DFT results

Eu3PtCl3 [I4_132], (100) face
functional: r2SCAN
remark: on (100), C next to Eu, H to Eu and Pt
r²SCAN barrier height Eb for dissociative chemisorption of gaseous CH4: 1.13 eV
dissociation barrier of adsorbed CH4 (r2SCAN): 1.30 eV
r²SCAN transition state energy for dissociative chemisorption of CH4: 1.13 eV
r2SCAN dissociative adsorption energy of CH4 (adjacent fragments): 0.55 eV

Pt3Ge2 [Cmcm], (110) face
functional: r2SCAN
remark: on (110), next to Pt
r²SCAN barrier height Eb for dissociative chemisorption of gaseous CH4: 1.396 eV
r2SCAN dissociative adsorption energy of CH4 (adjacent fragments): 0.79 eV
r²SCAN transition state energy for dissociative chemisorption of CH4: 1.40 eV